1. Cd5MgS5Te (No. 156): MACE-MPA-0 (machine-learned potential) elastic constant C44 12.28 GPa, Poisson's ratio (Voigt–Reuss–Hill average) 0.365, longitudinal wave speed cL in a polycrystal 3.791 km/s, isotropic aggregate VS 1.747 km/s, elastic Debye temperature θD 194.6 K
2. intermetallic TaNb2W3 (No. 123): r2SCAN+SOC V/N 16.8 Å^3/atom
3. intermetallic CaAg3In2 (No. 12): r2SCAN calculated E_gap 0.00 eV
4. Ba2ZnAl (Imm2), -2.25% biaxial strain in the (100) plane: PBEsol (remark: doubtful: the k-mesh, or the interpolation on it, may be too coarse) density of states within about 0.2 eV of the Fermi energy 0.797 states/eV per atom, average electron speed at the Fermi level 3.568 10⁵ m/s, energy relative to the unstrained structure 6.582 meV per atom